Task: estimate the r2SCAN+U result for tetragonal ZnMn<sub>2</sub>F<sub>6</sub> (P4<sub>2</sub>/mnm) (at 300 kelvin).
Answer: phonon frequency below which 50% of the heat is carried for a grain size of 100 nm 87 cm-1 and phonon frequency below which 90% of the heat is carried for a grain size of 100 nm 207 cm-1

Q: What does r2SCAN give for Li3TaO4 (C2/m) (at 300 K)?
A: The phonon frequency below which 50% of the heat is carried for a grain size of 100 nm is 106 cm-1 and the phonon frequency below which 90% of the heat is carried for a grain size of 100 nm is 289 cm-1.

Q: What does r2SCAN+rVV10 give for Mg4Se3S (Pmn21) (at 300 K)?
A: The phonon frequency below which 50% of the heat is carried for a grain size of 100 nm is 62 cm-1 and the phonon frequency below which 90% of the heat is carried for a grain size of 100 nm is 120 cm-1.

Q: What does r2SCAN give for trigonal In<sub>4</sub>Sb<sub>2</sub>S<sub>9</sub> (P-3c1) (at 300 kelvin)?
A: The phonon frequency below which 50% of the heat is carried for a grain size of 100 nm is 41 cm-1 and the phonon frequency below which 90% of the heat is carried for a grain size of 100 nm is 136 cm-1.

Q: What does r2SCAN+rVV10 give for rhombohedral PtSn<sub>3</sub>S<sub>8</sub> (R-3m) (at 300 kelvin)?
A: The phonon frequency below which 50% of the heat is carried for a grain size of 100 nm is 68 cm-1 and the phonon frequency below which 90% of the heat is carried for a grain size of 100 nm is 133 cm-1.

Task: estimate the r2SCAN+U result for rhombohedral BaCo<sub>2</sub>(PO<sub>4</sub>)<sub>2</sub> (R-3) (at 300 kelvin).
Answer: phonon frequency below which 50% of the heat is carried for a grain size of 100 nm 88 cm-1 and phonon frequency below which 90% of the heat is carried for a grain size of 100 nm 245 cm-1

Task: estimate the r2SCAN result for monoclinic GdLu<sub>3</sub>S<sub>6</sub> (P2<sub>1</sub>/m) (at 300 kelvin).
Answer: phonon frequency below which 50% of the heat is carried for a grain size of 100 nm 58 cm-1 and phonon frequency below which 90% of the heat is carried for a grain size of 100 nm 111 cm-1

Q: What does r2SCAN+rVV10 give for tetragonal ZnIn<sub>2</sub>Te<sub>4</sub> (I-4) (at 300 kelvin)?
A: The phonon frequency below which 50% of the heat is carried for a grain size of 100 nm is 34 cm-1 and the phonon frequency below which 90% of the heat is carried for a grain size of 100 nm is 61 cm-1.

Q: What does r2SCAN give for tetragonal Li<sub>2</sub>CaSiO<sub>4</sub> (I-42m) (at 300 kelvin)?
A: The phonon frequency below which 50% of the heat is carried for a grain size of 100 nm is 134 cm-1 and the phonon frequency below which 90% of the heat is carried for a grain size of 100 nm is 381 cm-1.

Task: estimate the r2SCAN+rVV10 result for triclinic HgVO<sub>3</sub> (P-1) (at 300 kelvin).
Answer: phonon frequency below which 50% of the heat is carried for a grain size of 100 nm 110 cm-1 and phonon frequency below which 90% of the heat is carried for a grain size of 100 nm 536 cm-1

Q: What does r2SCAN give for Mg4TiN4 (P-1) (at 600 K)?
A: The phonon frequency below which 50% of the heat is carried for a grain size of 100 nm is 127 cm-1 and the phonon frequency below which 90% of the heat is carried for a grain size of 100 nm is 303 cm-1.

Task: estimate the r2SCAN+rVV10 result for Mg3Ga2Se6 (R3) (at 300 K).
Answer: phonon frequency below which 50% of the heat is carried for a grain size of 100 nm 43 cm-1 and phonon frequency below which 90% of the heat is carried for a grain size of 100 nm 108 cm-1

Q: What does r2SCAN give for trigonal ScTiSbO<sub>6</sub> (P-31c) (at 300 kelvin)?
A: The phonon frequency below which 50% of the heat is carried for a grain size of 100 nm is 93 cm-1 and the phonon frequency below which 90% of the heat is carried for a grain size of 100 nm is 272 cm-1.

Task: estimate the r2SCAN result for rhombohedral Ba<sub>3</sub>AgSbO<sub>6</sub> (R-3c) (at 300 kelvin).
Answer: phonon frequency below which 50% of the heat is carried for a grain size of 100 nm 63 cm-1 and phonon frequency below which 90% of the heat is carried for a grain size of 100 nm 270 cm-1

Q: What does r2SCAN give for double perovskite Sr<sub>2</sub>SmSbO<sub>6</sub> (at 300 kelvin)?
A: The phonon frequency below which 50% of the heat is carried for a grain size of 100 nm is 68 cm-1 and the phonon frequency below which 90% of the heat is carried for a grain size of 100 nm is 218 cm-1.

Task: estimate the r2SCAN result for trigonal LaBiSnO<sub>6</sub> (P-31c) (at 600 kelvin).
Answer: phonon frequency below which 50% of the heat is carried for a grain size of 100 nm 62 cm-1 and phonon frequency below which 90% of the heat is carried for a grain size of 100 nm 249 cm-1

Task: estimate the r2SCAN result for kesterite Ag₂ZnGeS₄ (evaluated at temperature T = 300 K).
Answer: phonon frequency below which 50% of the heat is carried for a grain size of 100 nm 39 cm-1 and phonon frequency below which 90% of the heat is carried for a grain size of 100 nm 115 cm-1

Q: What does r2SCAN give for monoclinic Ag<sub>2</sub>CoCr<sub>2</sub>S<sub>6</sub> (C2/m) (at 600 kelvin)?
A: The phonon frequency below which 50% of the heat is carried for a grain size of 100 nm is 90 cm-1 and the phonon frequency below which 90% of the heat is carried for a grain size of 100 nm is 178 cm-1.

Q: What does r2SCAN+rVV10 give for rhombohedral La<sub>3</sub>BiS<sub>6</sub> (R-3) (at 600 kelvin)?
A: The phonon frequency below which 50% of the heat is carried for a grain size of 100 nm is 34 cm-1 and the phonon frequency below which 90% of the heat is carried for a grain size of 100 nm is 102 cm-1.

Q: What does r2SCAN give for hexagonal Nd<sub>3</sub>NiGaS<sub>7</sub> (P6<sub>3</sub>) (at 300 kelvin)?
A: The phonon frequency below which 50% of the heat is carried for a grain size of 100 nm is 43 cm-1 and the phonon frequency below which 90% of the heat is carried for a grain size of 100 nm is 109 cm-1.

Q: What does r2SCAN+rVV10 give for CrPSe3S (C2/m) (at 300 K)?
A: The phonon frequency below which 50% of the heat is carried for a grain size of 100 nm is 45 cm-1 and the phonon frequency below which 90% of the heat is carried for a grain size of 100 nm is 134 cm-1.

Task: estimate the r2SCAN result for calcite-type ScBO<sub>3</sub> (at 600 kelvin).
Answer: phonon frequency below which 50% of the heat is carried for a grain size of 100 nm 150 cm-1 and phonon frequency below which 90% of the heat is carried for a grain size of 100 nm 318 cm-1

Q: What does r2SCAN+U give for the zinc manganese titanium oxide ZnMnTi₂O₆ (R3) (evaluated at temperature T = 600 K)?
A: The phonon frequency below which 50% of the heat is carried for a grain size of 100 nm is 81 cm-1 and the phonon frequency below which 90% of the heat is carried for a grain size of 100 nm is 330 cm-1.

Task: estimate the r2SCAN result for triclinic Mg<sub>4</sub>ZrN<sub>4</sub> (P-1) (at 300 kelvin).
Answer: phonon frequency below which 50% of the heat is carried for a grain size of 100 nm 91 cm-1 and phonon frequency below which 90% of the heat is carried for a grain size of 100 nm 260 cm-1